First-principles data

CoCrO4 in Pnma / r2SCAN+U / magnetic moment 0.00 μB per formula unit
CoF6Sr in R-3m / r²SCAN (remark: other calculations of this phase find no net moment) / total magnetic moment 5.00 μB/formula unit
Cu7V in Fm-3m / r²SCAN (remark: another spin order may be lower) / net moment 3.07 μB/formula unit
Ag2Cs3F6 in I4/mmm / r2SCAN+rVV10 / total spin moment 0.00 μB/formula unit